Formula & Space group & Functional & Result \\
\hline
Cu2HgGeS4 & Fmm2 & PET-MAD-S 1.6 (machine-learned potential) & unit cell volume (32 atoms) 636.7 Å³ \\
Ge7Sn & Amm2 & MACE-MPA-0 (machine-learned potential) & unit cell volume 396.3 Å³; number of atoms in the cell 16 \\
HgZnTe2 & R3m & Stillinger-Weber (force field) & unit cell volume (hexagonal axes, 24 atoms) 741.4 Å³ \\
Pt$_{15}$Sc$_{16}$WO$_{56}$ & R$\bar{3}$m & r2SCAN & unit cell volume (hexagonal axes, Z = 3) 2888 Å³ \\
YRuVO$_6$ & Pc & r2SCAN & unit cell volume (72 atoms) 879.8 Å³ \\
CaCdP & C2/m & r2SCAN & unit cell volume (Z = 4) 290.7 Å³; volume per atom 24.23 Å³ \\
Pt$_4$Ag$_3$Sn & I4/mmm & r2SCAN & unit cell volume 263.3 Å³; number of atoms in the cell 16 \\
Ta2Ir3B5 & Imm2 & r2SCAN & unit cell volume (Z = 2) 219.2 Å³; volume per atom 10.96 Å³ \\
HgZnS2 & P3m1 & PBE & unit cell volume (4 atoms) 94.06 Å³ \\
ZnLuAlS$_4$ & I$\bar{4}$ & LDA & unit cell volume (Z = 2) 276.3 Å³ \\
V4SiSnC2 & P-6m2 & r2SCAN+SOC & unit cell volume (8 atoms) 98.07 Å³ \\
NbMoCo3Al3 & Pmm2 & HSE06 & unit cell volume (Z = 1) 111.9 Å³ \\